BaSrHf2O6 in Fm-3m
functional: MACE-MPA-0 (machine-learned potential)
unit cell volume (40 atoms): 581.5 Å³

Sr2ScAlO6 in Fm-3m, cubic
functional: r2SCAN meta-GGA
unit cell volume: 491.9 Å³
number of formula units Z: 4

Tl2CdGeSe4 in I-42m
functional: r2SCAN meta-GGA
unit cell volume (16 atoms): 446.0 Å³

SiP2O6F2 in P-3
functional: rev-vdW-DF2
cell volume: 126.7 Å³
number of atoms in the cell: 11

La2CoHfO6 in P21/c, monoclinic
functional: r2SCAN+U+rVV10
unit-cell volume (Z = 2): 262.6 Å³

tetrapalladium sulfide (Pd4S) in P-421c, tetragonal
functional: DFT-LDA
volume of the unit cell (10 atoms): 141.2 Å³

BeB2N2 in P3m1, trigonal
functional: HSE06 hybrid DFT
unit cell volume (5 atoms): 31.95 Å³

indium metal (In) in R-3m, rhombohedral
functional: DFT (PBEsol)
conventional cell volume (hexagonal axes, 3 atoms): 78.37 Å³
volume per atom: 26.12 Å³